Computed values

DFT-r2SCAN predicts that monoclinic AgCa₂Zn₂ [C2/c] has an elastic constant C44 of 17.2 GPa, an elastic constant C55 of 29.4 GPa, an elastic constant C66 of 8.5 GPa, an elastic constant C15 of -10.7 GPa, an elastic constant C25 of -0.3 GPa and an elastic constant C35 of -1.5 GPa. HSE06+D3 gives tetragonal La₂O₂Te [I4/mmm] a calculated smallest direct gap of 3.09 eV. r²SCAN+rVV10 gives triclinic NH₄B₆PO₁₀(OH)₄·H₂O [P-1] an electron DOS mass mde of 0.60 m_0, a NC (300 K) of 1.2e+19 cm⁻³, an energy separation to the next conduction band of 1.29 eV, a hole DOS mass mdh of 15 m_0, a NV (300 K) of 1.5e+21 cm⁻³ and an energy offset between the first and second valence bands of 0.06 eV. r²SCAN+rVV10 predicts that the (0 0 1) surface of orthorhombic C₆H₂Cl₄InN₂S₄ [Cmcm] (top layer 0.5 Cl (out of S₂Cl), then a half layer of InCl₂, N, S₂Cl₀.₅ (out of S₂Cl), 2 C, C₂H₂, 2 C and S₂Cl) has a directionally averaged tensile surface stress of 0.0 N/m. r²SCAN+U gives monoclinic AgCl₆K₂Pu [P2₁/c] a per-atom electron population of the occupied K(3p) states of 6.0, an occupied K 3p band centre relative to the VBM of -12.84 eV, a per-atom electron population of the occupied Ag(4d) states of 9.9, an occupied Ag 4d band centre relative to the VBM of -1.99 eV, a per-atom electron population of the occupied Pu(6d) states of 1.8 and a per-atom electron population of the occupied Pu(5f) states of 5.2. DFT-r2SCAN predicts that tetragonal ClK₂LiO [P4/mmm] has an electron DOS mass mde of 0.47 m_0, a NC (300 K) of 8.2e+18 cm⁻³, an energy separation to the next conduction band of 2.11 eV, a hole mass of 2.2 m_0, a hole DOS mass mdh of 5.6 m_0 and a NV (300 K) of 3.3e+20 cm⁻³. DFT-HSE06 gives orthorhombic CrRh [Pmma] a calculated bandgap energy of 0.00 eV. DFT-r2SCAN predicts that NiW3B4 [Cm] (+5.4% shear strain between [100] and [010]) (remark: without LO-TO splitting) has a top zone-centre optical mode of 790 1/cm. DFT-PBEsol predicts that rhombohedral Cd₃SeSnTe₃ [R3m] has an enthalpy of formation of -0.33 eV/atom. DFT-r2SCAN gives monoclinic MnNa₂Se₆V₂ [C2/m] a transport spin polarisation of 100 %. r²SCAN, from the Fermi surface gives orthorhombic AgCaGe₂ [Pnma] a mean plasma energy ħω_p of 3.32 eV. DFT-r2SCAN predicts that orthorhombic CaGa₂Pd₅ [Immm] has a mean imaginary part of the interband dielectric function from 800 to 2500 nm of 30. r²SCAN+rVV10 with HSE06 band edges predicts that the Sn_Sb defect in monoclinic GeS₇Sb₄ [P2₁/m] (site 2e at 0.85 0.25 0.45) (remark: further charges may be stable) has a ZPL energy for electron capture by the 0 charge state of 1.25 eV, a dFC (electron capture, initial charge state 0) of 0.52 eV, a mean phonon energy Eph for capture of an electron by the 0 charge state of 26 meV, a Huang–Rhys factor S (lower bound, electron capture, q = 0) of 20.0, a classical nonradiative multiphonon (NMP) barrier for electron capture in charge state 0 of 0.25 eV and an emission maximum assuming radiative electron capture by a center of charge 0 of 0.73 eV. DFT-PBEsol gives CuInTe2 [I-42d] a highest Γ-point phonon frequency of the simulation cell of 180.1 1/cm. DFT-r2SCAN predicts that cubic Mg₂NOSc₆ [Fm-3m] has a plasma energy ħω_p of 2.16 eV, an RMS Fermi velocity of 2.90 ×10⁵ m/s and a λ × ρ0 of 31.1 ×10⁻¹⁶ Ω m². HSE06+SOC predicts that hole carriers in triclinic Na₂O₁₀UW₂ [P-1] (remark: The holes are so heavy that they may hop rather than move in bands, which the calculation assumes) has a S (600 K, doping 1e+18 cm⁻³) of 734 μV K⁻¹, a S (600 K, doping 1e+19 cm⁻³) of 535 μV K⁻¹, a S (600 K, doping 1e+20 cm⁻³) of 337 μV K⁻¹ and a S (600 K, doping 1e+21 cm⁻³) of 138 μV K⁻¹. r²SCAN+U gives the (0 0 1) surface of orthorhombic Fe₄O₅ [Cmcm] (top layer Fe, then O and FeO, from the bulk band edges) a surface IP of 5.64 eV. DFT-r2SCAN gives Li4(BH4)(NH2)3 [I213] a vib. free energy (50 K) of 187 meV atom⁻¹, a vib. free energy (100 K) of 186 meV atom⁻¹, a vib. free energy (200 K) of 182 meV atom⁻¹, a vib. free energy (298 K) of 172 meV atom⁻¹, a vib. free energy (600 K) of 118 meV atom⁻¹ and a vib. free energy (1000 K) of 5 meV atom⁻¹. DFT-r2SCAN gives monoclinic As₄Cu₂Hf₃Pd₂ [Pm] a calculated bandgap energy of 0.00 eV. r²SCAN+U gives Gd3TiO6 [I-4m2] an enthalpy of formation of -3.51 eV/atom. DFT-r2SCAN gives tetragonal Fe₃MnTi₄ [P4/mmm] a plasma energy ħω_p of 3.66 eV, an RMS Fermi velocity of 4.31 ×10⁵ m/s, a λ × ρ0 of 17.8 ×10⁻¹⁶ Ω m², a lowest free-carrier plasma energy of 2.69 eV, a maximum plasma frequency of 4.06 eV and a ρλ product along the best axis of 14.2 ×10⁻¹⁶ Ω m². r²SCAN+U shifted to the HSE06 gap gives triclinic MnO₇P₂ [P-1] an E_onset (direct absorption, α = 1/μm) of 3.69 eV, a calculated onset–gap separation (E_onset − E_gap) of 0.08 eV, an E_onset (direct absorption, α = 10/μm) of 3.81 eV, an α at 589 nm (direct transitions only) of 0.00 per μm and an ideal solar cell efficiency η (thickness L = 0.5 μm, direct absorption) of 0.6 %. r²SCAN+rVV10 gives orthorhombic IO₂U [Cmcm] an enthalpy of formation of -2.81 eV/atom. DFT-r2SCAN predicts that monoclinic O₈PdRbRu₂ [C2/m] has an average Bader volume of Rb of 26.0 Å³, an average Bader volume of Pd of 12.6 Å³, an average Bader volume of Ru of 12.5 Å³ and an average Bader volume of O of 15.5 Å³.